First-principles data

| Crystal | Space group | Case | experimental value | Method | Result |
|---|---|---|---|---|---|
| MgPbZnSnTe4 | P2/m, #10 | - | - | PET-MAD-S 1.6 (machine-learned potential) | volume 29.1 A^3/atom |
| 15R-carborundum | R3m, #160 | - | Young's modulus 442 GPa (15R, single crystal, 298 K, nanoindentation, Lely platelet), density 3.21 g/cm³ (15R), bulk modulus 224 GPa (15R, XRD); SiC (phase not stated): shear modulus 181 GPa (ceramic, 99.99% pure), Poisson's ratio 0.14 (ceramic grade SiC-3) | r2SCAN meta-GGA | shear modulus G 202 GPa; E-modulus 469 GPa; Poisson's ratio ν 0.16; density 3.22 g/cm^3; bulk modulus −V(∂P/∂V) 228 GPa; universal anisotropy factor A_U 0.13 |
| Gd2Co3Si5 | Ibam, #72 | - | - | r2SCAN meta-GGA | volume 14.9 A^3/atom |
| TlTcF6 | R-3m, #166 | - | - | HSE06 hybrid DFT | computed VBM–CBM gap 1.82 eV |
| In5Ga2 | P4/mbm | - | - | r2SCAN meta-GGA | main component V_zz of the EFG tensor at Ga -2.02 ×10²¹ V/m²; EFG asymmetry (Ga) 0.54; Ga quadrupolar coupling constant C_Q (absolute value) 8.37 MHz; position of the highest-frequency peak in the gallium NQR spectrum 4.38 MHz |
| SnGeTe2 | Pm | electrons | - | HSE06+SOC | (S²σ/τ)_max at T = 600 K 57 ×10¹⁰ W/(m K² s); (S²σ/τ)_max at T = 900 K 120 ×10¹⁰ W/(m K² s) |
| nickelous sulfate (NiSO4) | P21/m, #11 | - | - | r²SCAN+U+rVV10 | average on-site IFC (Ni) 191 N/m; average on-site IFC (S) 1188 N/m; average on-site IFC (O) 364 N/m |
| WRuIr6 | P4/mmm | - | - | r2SCAN meta-GGA | average net Bader charge per W atom 1.32 e; average net Bader charge per Ru atom 0.36 e; average net Bader charge per Ir atom -0.28 e |
| V5CrGa2 | I4/mmm, #139 | - | - | r2SCAN meta-GGA | reflectivity (450 nm) 58 %; reflectivity (550 nm) 58 %; reflectivity (633 nm) 58 %; reflectivity (650 nm) 58 % |
| Zr5Ge3 | P63/mcm, #193 | silicon substituting for germanium, 1 out of 12 | - | DFT (PBEsol) | substitution energy -0.03 eV |
| C14H14N2NiO5S2 | P-1, #2 | - | - | r²SCAN+rVV10 | electron band mass 21.00 m₀ |
| RbYLuF7 | Amm2, #38 | - | - | r2SCAN meta-GGA | formation energy per atom -4.17 eV atom⁻¹ |